## BaY2MnS5 (I4/mcm, no. 140)
r²SCAN results
remark: without LO-TO splitting
highest phonon wavenumber at q = 0 (without LO–TO splitting): 398 cm-1

## Na2Co(HPO3)2 (P212121, no. 19)
r2SCAN+U results
remark: without LO-TO splitting
highest phonon wavenumber at q = 0 (without LO–TO splitting): 2510 cm-1